Task: estimate the r2SCAN with HSE06 band edges result for a niobium-for-titanium substitution in monoclinic Ti3Sr2O8 (space group C2/m, no. 12) (site 4h at 0 0.27 0.5) (remark: further charges may be stable).
Answer: full width at half maximum of the emission band at 300 K for hole capture at charge 0 0.65 eV

Q: What does r²SCAN give for monoclinic SrBa5O6 (space group C2/m, no. 12)?
A: The bulk/shear modulus ratio is 1.96, the compressional wave velocity is 4.72 km/s, the transverse acoustic velocity is 2.60 km/s, the mean acoustic wave velocity is 2.89 km/s, the Debye characteristic temperature is 314 K and the lower limit of lattice thermal conductivity is 0.73 W/m-K.

Task: estimate the r²SCAN result for α-Ce2S3.
Answer: electron occupation of the 5d subshell per cerium atom 1.7, electron occupation of the 4f subshell per cerium atom 1.1, occupied Ce 4f band center relative to the Fermi level -0.53 eV, electron occupation of the 3p subshell per sulfur atom 4.6 and occupied S 3p band center relative to the Fermi level -3.25 eV

Task: estimate the PBEsol result for a germanium-for-boron substitution in orthorhombic Li2B2S5 (space group Cmcm, no. 63) (1 in 8).
Answer: net magnetic moment of the simulation cell (spin only) 1 μB and highest spin moment of any atom 0.175 μB

Q: What does r2SCAN+rVV10 shifted to the HSE06 gap give for tetragonal Au2ZnBr4 (space group I-42m, no. 121)?
A: The calculated optical absorption onset relative to Eg is 0.02 eV, the threshold energy for direct absorption of 10 per micrometer is 3.63 eV, the direct contribution to the absorption coefficient at 589 nm is 3.0 per μm and the limiting efficiency of a 0.5-micrometre-thick solar cell based on the direct absorption spectrum is 23.7 %.

Task: estimate the r²SCAN result for tetragonal Ir3Rh (space group I4/mmm, no. 139).
Answer: mean atomic volume 14.1 Å^3/atom

Task: estimate the PET-OMAD-S (machine-learned potential) result for tetragonal Zn3AuCa (space group I4mm, no. 107).
Answer: mean atomic volume 18.7 Å^3/atom

Q: What does r2SCAN+rVV10 give for orthorhombic In2CaAs (space group Amm2, no. 38)?
A: The unscreened Drude plasma energy is 4.96 eV, the minimum unscreened ħω_p over polarizations is 3.45 eV, the first (lowest) plasmon energy is 12.71 eV, the solar absorptivity of the opaque material is 40 %, the daylight transmittance of a 10 nm film is 24 % and the spectral extent of optical hyperbolicity is 0.00 eV.

Q: What does HSE06 + spin-orbit coupling give for ZnTe/MgSe1−xTex (x = 0.25), (001) orientation, at the in-plane lattice constant of Zn0.5625Cd0.4375Te?
A: The barrier height for electrons going from ZnTe to MgSe0.75Te0.25 is -0.0672 eV, the barrier height for holes going from ZnTe to MgSe0.75Te0.25 is 1.09 eV, the calculated energy gap of ZnTe is 1.75 eV and the calculated energy gap of MgSe0.75Te0.25 is 2.76 eV.

Q: What does r²SCAN give for monoclinic InAgF4 (space group P21/c, no. 14)?
A: The dimensionless Fröhlich coupling strength for electrons is 5.11, the stabilisation energy of the electron polaron is 144 meV, the electron polaron effective mass is 1.9 mₑ, the αh is 16.6 and the mean LO phonon frequency ωLO is 26 meV.

Q: What does r2SCAN + spin-orbit coupling give for tetragonal CoK5PoO2 (space group P4/mmm, no. 123)?
A: The orbital magnetic moment of oxygen with spins along c is -0.001 μB, the m_orb(Co) for M ∥ a is 0.065 μB and the m_orb(O) for M ∥ a is 0.002 μB.

Task: estimate the LDA result for a sheet of NaH2I (space group P21/m) (2 layers).
Answer: energy of cleavage 0.07 J m-2

Task: estimate the PET-OMAD-S (machine-learned potential) result for a neutral Sn vacancy (next to 4 S) in ZrSnSe2S2 (space group P-4) (24-atom cell, from the pure elements).
Answer: formation energy 2.80 eV

Task: estimate the r²SCAN result for orthorhombic ordered In0.5Ga0.5As0.75Sb0.25 (space group Amm2, no. 38).
Answer: mean atomic volume 27.1 Å^3/atom

Q: What does r²SCAN give for La2ZnSi (space group P21/m)?
A: The Si-site Vzz is 1.05 ×10²¹ V/m².

Q: What does HSE06 give for rhombohedral Rb3SbF6 (space group R3, no. 146) (+1% biaxial strain in the (0001) plane)?
A: The electron band mass is 1.86 mₑ.

Q: What does LDA give for tetragonal Sb3S2 (space group I4/mmm, no. 139)?
A: The D(E) averaged from about 0.2 eV below to about 0.2 eV above EF is 0.531 states/eV per atom.

Q: What does r²SCAN give for monoclinic Rh2Zr2Hf3 (space group C2/m, no. 12)?
A: The real relative permittivity (n² − k²) at 633 nm is -0.87 and the ε2 at 633 nm is 21.

Task: estimate the r2SCAN+rVV10 result for cubic PbNa6I8 (space group Fm-3m, no. 225).
Answer: compression modulus 16 GPa

Task: estimate the r²SCAN result for Ni8AlB2 (space group C2/m).
Answer: lightness in the CIE L*a*b* color space 81, a* coordinate in CIELAB color space 0.00, b* (CIELAB color) 6 and C* (CIELAB color) 6

Task: estimate the r²SCAN result for monoclinic Ag2PdBa8 (space group C2/m, no. 12).
Answer: mean atomic volume 50.9 Å^3/atom

Q: What does PBEsol+DMFT at 600 K with a fixed double counting, paramagnetic give for tetragonal Nb7MnS4 (space group P4mm, no. 99) (double counting: fixed, bands: pbesol, kelvin: 600)?
A: The DMFT gap in the paramagnetic phase is 0.0 eV, the long-lived local magnetic moment (DMFT) is 2.27 μB and the DMFT instantaneous local magnetic moment is 2.87 μB.

Task: estimate the r2SCAN+rVV10 result for cubic ordered In0.75Al0.25As (space group P-43m, no. 215).
Answer: Bader volume averaged over In sites 23.0 Å³, Bader volume averaged over Al sites 7.8 Å³ and Bader volume averaged over As sites 34.0 Å³

Task: estimate the r2SCAN+U result for triclinic Nb2Cr3Mn3O16 (space group P1, no. 1).
Answer: single-crystal elastic constant C44 55.7 GPa, single-crystal elastic constant C55 55.3 GPa, single-crystal elastic constant C66 84.2 GPa, single-crystal elastic constant C14 1.1 GPa, single-crystal elastic constant C15 -1.1 GPa and single-crystal elastic constant C16 3.5 GPa